Computed values

When a lithium interstitial defect (Li_i) in rubidium hydrogen sulphate (Pc, No. 7) is calculated with r²SCAN with HSE06 band edges (remark: further charges may be stable), the zero-phonon energy for hole capture at a centre of charge 0 is 4.37 eV, the lattice relaxation energy for hole capture by the 0 charge state is 3.96 eV, the average vibrational quantum for hole capture by a center of charge 0 is 57 meV and the classical activation energy for non-radiative capture of a hole by the defect with charge 0 is 0.01 eV. When C3H5BrN2O (P21/c) is calculated with r²SCAN+rVV10, the hole mass along the a-axis is 1.3 m₀ and the out-of-plane hole effective mass (⊥ ab) is 38 m₀. When Ca2Co2RhIr2B4 (Fmmm, No. 69) is calculated with r2SCAN, the ħω_p is 3.10 eV, the root-mean-square Fermi velocity is 3.41 ×10⁵ m/s, the electrical resistivity times electron MFP is 19.5 ×10⁻¹⁶ Ω m², the lowest plasma frequency ω_p is 2.81 eV, the largest intraband plasma frequency is 3.35 eV and the resistivity scaling figure of merit ρλ for the best axis is 18.5 ×10⁻¹⁶ Ω m². We ran r²SCAN+rVV10 on a BiTeCl/WSSe van der Waals heterostructure (remark: unreliable, as it has next to no gap) and found that its binding energy per unit area is 12.5 meV/Å², its interlayer distance is 3.40 Å and its interface dipole is 0.0459 eV. When Nb3Ru4Ag (I4/mmm, No. 139) is calculated with PBEsol, the stiffness matrix element C33 is 337.4 GPa, the stiffness matrix element C44 is 105.3 GPa, the ν_VRH is 0.329, the v_L (polycrystal) is 5.891 km s⁻¹, the speed of sound (shear waves, polycrystal) is 2.973 km s⁻¹ and the θ_D from the mean sound velocity is 399.6 K. When hexagonal WS2(0001)/cubic C(110) is calculated with r²SCAN+rVV10, the minimum atom–atom distance between film and substrate is 3.28 Å. We ran r²SCAN+rVV10 on C14H8Cl4K2O5 (C2/c, No. 15) and found that its mean atoms-in-molecules (AIM) basin volume for K is 20.0 Å³, its mean atoms-in-molecules (AIM) basin volume for H is 4.9 Å³, its mean atoms-in-molecules (AIM) basin volume for C is 9.5 Å³, its mean atoms-in-molecules (AIM) basin volume for O is 17.9 Å³ and its mean atoms-in-molecules (AIM) basin volume for Cl is 28.5 Å³. We ran PET-OMat-S (machine-learned potential) on MoIr5 (Cmmm, No. 65) (at 4 gigapascals) and found that its frequency of the lowest Γ-point optical mode (negative values denote imaginary frequencies) is 103.3 cm⁻¹.